{"formula": "NaPtRa₇", "sg": "I4mm, no. 107", "xc": "PBEsol with the coupling to phonons", "Sommerfeld coefficient γ [mJ/(mol K²)]": 24.99}